O1 Se1 Ti2 [P-62m] by MACE-MPA-0 (machine-learned potential) => conventional cell volume 168.4 Å³, number of formula units Z 3
Br1 F6 Rb2 Te1 [Fm-3m] by SevenNet-0 (machine-learned potential) => unit cell volume 971.9 Å³, number of formula units Z 4, volume per atom 24.30 Å³
Ba1 P1 Pd1 [P-6m2] by HSE06 hybrid DFT => unit cell volume (3 atoms) 72.81 Å³, volume per atom 24.27 Å³
B2 Ca1 La1 N2 [Amm2] by r2SCAN meta-GGA => conventional cell volume 163.1 Å³, number of formula units Z 2
Se2 Si1 [P-3m1] by rev-vdW-DF2 => unit cell volume 64.92 Å³, number of formula units Z 1, volume per atom 21.64 Å³
Cr1 O12 Os1 W2 [Imm2] by GGA-PBEsol => unit cell volume 421.3 Å³, number of atoms in the cell 32
H1 Na1 O4 U1 [R3m] by r2SCAN+rVV10 => cell volume V (hexagonal axes) 236.0 Å³, number of formula units Z 3, volume per atom 11.24 Å³
C6 Ga3 Ti4 [P6_3/mmc] by r2SCAN meta-GGA => cell volume 283.9 Å³, number of formula units Z 2, volume per atom 10.92 Å³
Na2CuSnCl6 [R3] by GGA-PBEsol => unit cell volume (hexagonal axes) 702.4 Å³, number of formula units Z 3
C1 F2 N1 Sc3 [P2_1/m] by r2SCAN+rVV10 => volume of the unit cell (Z = 2) 168.8 Å³
Ce2 Co1 Fe3 P4 [C222] by GGA-PBEsol => volume of the unit cell 286.1 Å³, number of formula units Z 2
Ag2MoO4 [Fd-3m] by DFT-LDA => cell volume V (56 atoms) 745.9 Å³
Cr7 O24 P6 [P-1] by HSE06 hybrid DFT => unit-cell volume (37 atoms) 405.1 Å³
O1 Sr1 [P-3m1] by r2SCAN meta-GGA => unit cell volume 171.0 Å³, number of formula units Z 5
Al2 S3 [Imm2] by GGA-PBEsol => cell volume V 213.1 Å³, number of formula units Z 2
Bi1 Ca2 Na2 Sb1 [P4mm] by PBEsol+D3(BJ) => cell volume (Z = 1) 193.7 Å³
Ba1 Ca1 Cd1 Te3 [Cmcm] by SevenNet-l3i5 (machine-learned potential) => unit cell volume (24 atoms) 861.3 Å³
In1 Nb1 O3 [R-3] by r2SCANh => volume of the conventional unit cell (hexagonal axes) 533.1 Å³, number of atoms in the cell 30, volume per atom 17.77 Å³
C1 Ge2 [P3m1] by MACE-MPA-0 (machine-learned potential) => volume of the conventional unit cell (Z = 4) 183.4 Å³
AgZnInSe3 [Cm] by r2SCANh => unit cell volume 313.2 Å³, number of atoms in the cell 12, volume per atom 26.10 Å³
Al3 Be2 Cu5 Y2 [P2/m] by r2SCAN meta-GGA => volume of the unit cell 177.8 Å³, number of formula units Z 1, volume per atom 14.82 Å³
Ag2 Au1 In1 [I4/mmm] by r2SCAN+D3(BJ)-ATM => conventional cell volume (8 atoms) 145.0 Å³
Ag1 Cu1 Lu2 Te4 [R3m] by HSE06 hybrid DFT => unit cell volume (hexagonal axes, Z = 3) 719.5 Å³
KBe4SbO7 [P63mc] by r2SCAN meta-GGA => unit cell volume 232.4 Å³, number of formula units Z 2